Computed values

Au6InSn2 [C2/m], +1.5% [100]/[010] shear strain by DFT (PBEsol) => mean distance to the nearest neighbour 2.832 Å, shortest distance from In to its first shell of neighbours 2.834 Å, longest distance from In to its first shell of neighbours 2.913 Å
ZrMn2P2 [I4/mmm], (100)-oriented surface, 5.7-Å-thick slab by DFT (PBEsol) => mean distance to the nearest neighbour 2.317 Å, distance between the film's outermost nuclei 3.978 Å, shortest distance between two atoms 2.190 Å